First-principles data

Formula, Space group, Method, Result
Zr3AlN(001) (Cmcm) deposited on barium zirconate (110) (Pm-3m), -, r²SCAN+rVV10, shortest distance across 2.01 Å; interface dipole 1.01 eV
Mn2 O5 Sr2 (111) surface, Pbam, r²SCAN, surface energy 1.24 J/m2